First-principles data

rhombohedral O24 P6 Sn3 W1 (space group R3, #146) by r²SCAN+SOC -> r2SCAN-calculated gap including spin-orbit effects 3.02 eV
tetragonal Hg1 S1 Sn1 Te1 (space group P4/mmm, #123), at 2 GPa by HSEsol -> calculated band gap 0.00 eV
ScAl3N4 (space group Cm), C on N's site, site 2a at 0.3 0 0.29 by r²SCAN with HSE06 band edges -> zero-phonon energy for electron capture at a centre of charge 0 3.24 eV
triclinic barium hexafluoroantimonate (BaSb$_{2}$F$_{12}$) (space group P$\bar{1}$, #2) by r²SCAN+rVV10 with HSE06 band edges (remark: only lower bounds) -> depth of the n-type pinning level below E$_{C}$ 1.36 eV
BaSrSiS4 (space group P21/m) by r²SCAN+rVV10 -> conduction-band density-of-states effective mass 1.7 m0, conduction-band effective DOS at 300 K 5.4e+19 per cm³, energy separation between the two lowest conduction bands 0.39 eV, hole eff. mass 1.2 m0, m$_{dh}$* 3.0 m0, effective density of states in the valence band at 300 K 1.3e+20 per cm³
tetragonal Ca2 Rh2 Sn1 (space group P4/mbm, #127) by DFT-r2SCAN -> mean atoms-in-molecules (AIM) charge on Ca 1.32 e, mean atoms-in-molecules (AIM) charge on Rh -1.15 e, mean atoms-in-molecules (AIM) charge on Sn -0.34 e
tetragonal Pt2 S1 Se1 (space group P$\bar{4}$m2, #115), -2% uniaxial strain parallel to [110] by SG4 (remark: without LO-TO splitting) -> highest phonon wavenumber at q = 0 (without LO–TO splitting) 434 cm^-1
CdBeS2 (space group I-42d), Li on Cd's site by r²SCAN with HSE06 band edges -> number of unpaired electrons in the +1 charge state 0.00, number of unpaired electrons in the 0 charge state 1, number of unpaired electrons in the -1 charge state 0.00
Mg3Ag2 (space group I4/mmm) by DFT-r2SCAN -> volume 18.7 Å³/atom
Rb3Co2Br8 (space group R-3m) by r²SCAN+U+rVV10 -> PDOS(E$_{F}$) of cobalt 3d orbitals per eV per atom of Co 0.37, PDOS(E$_{F}$) of bromine 4p orbitals per eV per atom of Br 0.84
monoclinic P2 Pd1 S6 (space group C2, #5) by r²SCAN+rVV10 and r²SCAN -> frequency ω of the strongest infrared-active mode 583 cm^-1, absolute infrared intensity of the most intense band 434 km/mol, combined IR intensity of all vibrational modes 2003 km/mol, ω$_{LO}$,max 596 cm^-1
Zr3HfSe2Te6 (space group P2/m) by DFT (LDA) -> near-Fermi-level density of states (DOS, window half-width ≈ 0.4 eV) 0.296 states/eV per atom
CsNa2As (space group Pmmn) by MACE-MPA-0 (machine-learned potential) -> frequency of the lowest Γ-point optical mode (negative values denote imaginary frequencies) 38.51 cm^-1
orthorhombic Pt1 S1 Si1 (space group Pca2$_{1}$, #29) by HSE06+SOC -> a-axis Seebeck coefficient α$_{a}$ (undoped, T = 900 K) -323 uV/K, Seebeck coefficient along b at zero doping and T = 900 K -26 uV/K, Seebeck coefficient along c at zero doping and T = 900 K -440 uV/K
orthorhombic Ir2 Mo1 Ru4 W1 (space group Amm2, #38) by PBEsol+DMFT -> largest long-lived d-shell local moment in the paramagnetic state 0.093 μ_B, maximum instantaneous local moment of a d shell 1.766 μ_B
monoclinic O8 Sr1 Ti4 (space group C2/m, #12) by r²SCAN+U -> Ti 3d electron count per atom (filled states) 2.0, band center ε_3d − E$_{VBM}$ of occupied Ti states -4.81 eV, O 2p electron count per atom (filled states) 5.0, band center ε_2p − E$_{VBM}$ of occupied O states -4.98 eV